Fe4NbNi15 in P4/mmm, tetragonal by DFT-r2SCAN → ΔEf -0.14 eV/atom
Tl2SiS3 in P-1 by optB86b-vdW → ΔEf -0.62 eV/atom
Be7Cu2SnTe10 in P-421m, tetragonal by DFT-r2SCAN → ΔEf -0.35 eV/atom
Fe3Sn4V3 in Cm, monoclinic by DFT-r2SCAN → ΔEf 0.02 eV/atom
K4Nb2S11 in Pca21 by vdW-DF3-opt2 → ΔEf -0.99 eV/atom
CoGaV in P63/mmc, hexagonal by DFT-r2SCAN → ΔEf -0.20 eV/atom
As2In3P in Cmc21, orthorhombic by DFT-PBEsol → ΔEf -0.19 eV/atom
AgAu11In4Pd20Ti4 in P2/m, monoclinic by DFT-r2SCAN → ΔEf -0.44 eV/atom
Co4Ga5Rh in P4/mmm, tetragonal by DFT-r2SCAN → ΔEf -0.29 eV/atom
Ba6NSe2I3 in C2/m by r2SCAN+rVV10 → ΔEf -1.77 eV/atom
O8Se2SrTl2 in R-3m, rhombohedral by DFT-HSE06 → ΔEf -1.24 eV/atom
Al4Ir2LaPd in R-3m, rhombohedral by DFT-r2SCAN → ΔEf -0.87 eV/atom
AuCl2IK2Rb2 in P2/m, monoclinic by SOGGA (remark: doubtful: it includes the strain energy of another functional's geometry) → ΔEf -1.32 eV/atom
Ag3Bi8Sr4 in P-4m2, tetragonal by r2SCAN+rVV10 → ΔEf -0.48 eV/atom
Ni5P2 in Ibam, orthorhombic by DFT-r2SCAN → ΔEf -0.45 eV/atom [experiment: Ni5P2 (phase not stated): formation enthalpy -97.7 kcal/mol (298 K)]
BaGaPd2 in R-3m, rhombohedral by SevenNet-0 (machine-learned potential) → ΔEf -0.71 eV/atom